{"compound": "SrMgSbF", "space_group": "P4/nmm, No. 129", "system": "antimony-121 Mössbauer spectra", "method": "r²SCAN", "Sb Mössbauer isomer shift with respect to InSb [mm/s]": 1.24, "eQV_zz(Sb) [mm/s]": -0.79, "antimony electric field gradient (Vzz) [×10²¹ V/m²]": 1.81, "Sb-site field-gradient asymmetry parameter": 0.00}
{"compound": "Na2ZrSb2Se6", "space_group": "C2/m, No. 12", "system": "antimony-121 Mössbauer spectra", "method": "r2SCAN+rVV10", "Sb Mössbauer isomer shift with respect to InSb [mm/s]": -7.80, "eQV_zz(Sb) [mm/s]": -1.41, "antimony electric field gradient (Vzz) [×10²¹ V/m²]": 3.21, "Sb-site field-gradient asymmetry parameter": 0.40}